{"compound": "La2PdCu4Ga3", "space_group": "P-4m2, #115", "method": "DFT-r2SCAN", "imaginary part of the dielectric constant due to interband transitions at 0.5 eV": 104, "imaginary part of the dielectric constant due to interband transitions at 0.75 eV": 53, "imaginary part of the dielectric constant due to interband transitions at 1 eV": 30, "imaginary part of the dielectric constant due to interband transitions at 1.25 eV": 25, "imaginary part of the dielectric constant due to interband transitions at 1.5 eV": 19, "imaginary part of the dielectric constant due to interband transitions at 2 eV": 14}
{"compound": "Zr4RhGe", "space_group": "I422, #97", "method": "DFT-r2SCAN", "imaginary part of the dielectric constant due to interband transitions at 3 eV": 14, "imaginary part of the dielectric constant due to interband transitions at 5 eV": 9.9}
{"compound": "TaIr2Ge2", "space_group": "Pnnm", "method": "DFT-r2SCAN", "imaginary part of the dielectric constant due to interband transitions at 3 eV": 21, "imaginary part of the dielectric constant due to interband transitions at 5 eV": 16}
{"compound": "ScRu4Ga3", "space_group": "Pmmm", "method": "DFT-r2SCAN", "imaginary part of the dielectric constant due to interband transitions at 3 eV": 15, "imaginary part of the dielectric constant due to interband transitions at 5 eV": 9.9}
{"compound": "Mg2Zr2Zn", "space_group": "I4/mmm, #139", "method": "DFT-r2SCAN", "imaginary part of the dielectric constant due to interband transitions at 0.5 eV": 45, "imaginary part of the dielectric constant due to interband transitions at 0.75 eV": 52, "imaginary part of the dielectric constant due to interband transitions at 1 eV": 39, "imaginary part of the dielectric constant due to interband transitions at 1.25 eV": 31, "imaginary part of the dielectric constant due to interband transitions at 1.5 eV": 28, "imaginary part of the dielectric constant due to interband transitions at 2 eV": 20}
{"compound": "YNi3Zn9", "space_group": "C2/m, #12", "method": "DFT-r2SCAN", "imaginary part of the dielectric constant due to interband transitions at 0.5 eV": 151, "imaginary part of the dielectric constant due to interband transitions at 0.75 eV": 62, "imaginary part of the dielectric constant due to interband transitions at 1 eV": 35, "imaginary part of the dielectric constant due to interband transitions at 1.25 eV": 23, "imaginary part of the dielectric constant due to interband transitions at 1.5 eV": 20, "imaginary part of the dielectric constant due to interband transitions at 2 eV": 18}
{"compound": "YMg2ZnSn2", "space_group": "Pmc2_1, #26", "method": "DFT-r2SCAN", "imaginary part of the dielectric constant due to interband transitions at 3 eV": 18, "imaginary part of the dielectric constant due to interband transitions at 5 eV": 5.7}
{"compound": "Ca3Pt3Tl2Pb", "space_group": "Amm2, #38", "method": "DFT-r2SCAN", "imaginary part of the dielectric constant due to interband transitions at 0.5 eV": 51, "imaginary part of the dielectric constant due to interband transitions at 0.75 eV": 48, "imaginary part of the dielectric constant due to interband transitions at 1 eV": 40, "imaginary part of the dielectric constant due to interband transitions at 1.25 eV": 25, "imaginary part of the dielectric constant due to interband transitions at 1.5 eV": 21, "imaginary part of the dielectric constant due to interband transitions at 2 eV": 20}